* LiNpTi2O8 in C2/m: DFT (r2SCAN) m_e* (DOS) 30 m0, effective density of states at the conduction band edge at room temperature 4.1e+21 per cm³, energy separation to the next conduction band 0.46 eV, hole effective mass 1.7 m0, density of states effective mass of holes 1.8 m0, N_V (300 K) 6.1e+19 per cm³
* IrK2H6 in Fm-3m: DFT (r2SCAN) saturation magnetization 0.085 T